Calculated properties

DFT (PBEsol) gives Ca2Rh2Zn (Immm, No. 71) an elastic Debye temperature of 283.1 K.

hybrid DFT (HSE06) gives CaCdOS (P63mc) an elastic Debye temperature of 333.7 K.

hybrid DFT (HSE06) gives MgZrN2 (P3m1) an elastic Debye temperature of 570.5 K.

DFT (r2SCAN) predicts that PdS2Ti (P-6m2, No. 187) has an elastic Debye temperature of 330.7 K.

PBEsol+D4 predicts that Li6OTe2 (P-3m1, No. 164) has an elastic Debye temperature of 336.2 K.

DFT (r2SCAN) predicts that AuCuGaInSe3Te (P1, No. 1) has an elastic Debye temperature of 192.7 K.

DFT (PBEsol) gives Y2RuMg (P4/mmm) an elastic Debye temperature of 256.6 K.

SevenNet-l3i5 (machine-learned potential) predicts that BO2SY (Cmc21, No. 36) has an elastic Debye temperature of 323.5 K.

DFT (PBEsol) predicts that Ag2ZnBr4 (I-4) has an elastic Debye temperature of 118.2 K.

DFT (r2SCAN) predicts that Ag2AuBi4 (C2/m, No. 12) (constrained to the AuAg2Sn4 lattice) has an elastic Debye temperature of 130.2 K.

DFT (PBEsol) predicts that CdGaIr2 (P4/mmm, No. 123) has an elastic Debye temperature of 295.2 K.

DFT (r2SCAN) gives HgK2Se4Ti (I-42m, No. 121) an elastic Debye temperature of 187.4 K.

hybrid DFT (HSE06) gives GaInS4Sr (P4/nbm, No. 125) an elastic Debye temperature of 255.9 K.

DFT (PBEsol) predicts that Cu3KP2Rb2 (R-3m, No. 166) has an elastic Debye temperature of 176.5 K.

DFT (PBEsol) predicts that CaSnTe2 (P4/mmm, No. 123) has an elastic Debye temperature of 219.9 K.

DFT (r2SCAN) predicts that AgFPbSe (P4/nmm, No. 129) has an elastic Debye temperature of 202.2 K.

DFT (PBEsol) predicts that ordered Mg0.25Zn0.75Se (P-4m2, No. 115) has an elastic Debye temperature of 260.4 K.

PET-OMat-S (machine-learned potential) gives ordered AlSb0.25As0.75 (Pm-3m, No. 221) an elastic Debye temperature of 300.9 K.

hybrid DFT (HSE06) gives InV5 (Cmmm, No. 65) an elastic Debye temperature of 478.4 K.

DFT (PBEsol) gives BaZnS2O8 (P-3) an elastic Debye temperature of 377.2 K.

DFT (PBEsol) predicts that ordered AlP0.6Sb0.4 (R3m, No. 160) has an elastic Debye temperature of 386.4 K.

DFT (PBEsol) predicts that C4Mo2TaW (P2/m, No. 10) has an elastic Debye temperature of 607.4 K.

DFT (r2SCAN) predicts that GaHg2RbTe4 (I222, No. 23) (constrained to the RbHg2InTe4 lattice) has an elastic Debye temperature of 110.5 K.

hybrid DFT (HSE06) gives MgSc2C (R-3m) an elastic Debye temperature of 494.9 K.

DFT (r2SCAN) predicts that AgAlInLiS4 (I-4, No. 82) has an elastic Debye temperature of 278.8 K.

DFT (PBEsol) gives Ba2Ni2Sn (C2/c, No. 15) an elastic Debye temperature of 195.9 K.

DFT (PBEsol) predicts that Li2RaSe4Si (I-42m, No. 121) has an elastic Debye temperature of 217.4 K.

DFT (PBEsol) predicts that Hf10PbSi (C2/m, No. 12) has an elastic Debye temperature of 227.1 K.

DFT (PBEsol) predicts that Al2PAs (P4/mmm) has an elastic Debye temperature of 458.5 K.

DFT (PBEsol) predicts that NbO8Sc2Ta (P2, No. 3) has an elastic Debye temperature of 508.7 K.

hybrid DFT (HSE06) predicts that ordered PdAl0.5Ga0.5 (P4/mmm, No. 123) (1:1 superlattice) has an elastic Debye temperature of 306.7 K.